HSE06 run on zincblende GaAs [F-43m], Cu–As complex (Cu_{Ga}–As_{Ga}) finished: total magnetic moment in charge state +1 = 1 μB, total magnetic moment in charge state 0 = 0 μB, total magnetic moment in charge state -1 = 1 μB
TASK run on fergusonite YNbO4 [C2/c] finished: TASK-calculated energy separation between the lowest direct gap and the fundamental gap = 0.21 eV
PET-OMat-S (machine-learned potential) run on WC-type MoN [P-6m2], +2.4% [11-20]/[0001] shear strain finished: frequency of the lowest Γ-point optical mode (negative values denote imaginary frequencies) = 348.6 cm⁻¹
PBEsol run on Sn3AlAg6 [Cm], at the lattice parameters of Ag6AlGa3 finished: calculated energy gap = 0.00 eV
PBEsol run on CaSrF4 [Cmmm] finished: low-frequency dielectric constant = 7.0
r2SCAN run on SnZn2Au2 [I4/mmm] finished: (ρλ)_max (worst transport axis) = 19.4 ×10⁻¹⁶ Ω m²
HSE06 run on MgCs2Cl4 [Pnma] finished: calculated energy gap = 6.51 eV
r2SCAN+rVV10 run on C12H17NO3S [P-1] finished: bulk modulus B = 12 GPa
r2SCAN run on Rh6NiW [C2/m] finished: magnitude of the spin contribution to the nickel magnetic moment in the presence of SOC = 0.48 μB, net spin magnetisation including spin-orbit coupling = 0.53 μB per formula unit
r2SCAN with HSE06 band edges run on NbScO4 [Pnc2], Cl incorporated on the O sublattice (Cl_{O}), 4c site at fractional coordinates (0.19, 0.21, 0.29), growth optimized for forming this defect (remark: further charges may be stable) finished: formation energy E_f of the defect with charge 0 for a Fermi level at the top of the valence band = 2.29 eV
r2SCAN run on PdP2O7 [P2_1/c], at 300 kelvin finished: cubic-to-harmonic force ratio in percent at classical thermal displacements = 13, percent of heat-carrying phonon scattering due to four-phonon processes = 19, percentage contribution of tunneling to thermal conductivity = 7
r2SCAN+rVV10 with HSE06 band edges run on P4_12_12 SiO2(001)/I-43d Bi4Si3O12(100) heterostructure finished: barrier height for holes going from SiO2 to Bi4Si3O12 = -1.11 eV
r2SCAN run on MoGe2 [Pnma], at 300 kelvin (remark: metallic, and in good metals electrons carry most of the heat; the lattice part leaves out scattering by electrons, so may be too high) finished: lattice heat conductivity = 16 W m⁻¹ K⁻¹, lattice thermal conductivity without isotope scattering = 19 W m⁻¹ K⁻¹, lattice thermal conductivity including grain-boundary scattering (100 nm grains) = 9.9 W m⁻¹ K⁻¹, lattice thermal diffusivity = 6.6 mm²/s, volumetric heat capacity at constant volume = 2.43 MJ/(m³ K), specific-heat-weighted anharmonic phonon linewidth in percent of frequency = 0.36
r2SCAN+rVV10 run on IrLa6Te2 [P-62m] finished: net spin magnetisation including spin-orbit coupling = 0.06 μB per formula unit
r2SCAN run on SnGeO4 [Cmmm] finished: cell volume per atom = 10.7 Å3/atom
HSE06 run on C17H19IrOS [P-1] finished: calculated direct gap Eg^dir = 2.94 eV, calculated band gap with SOC = 2.89 eV, calculated min. direct gap (incl. SOC) = 2.89 eV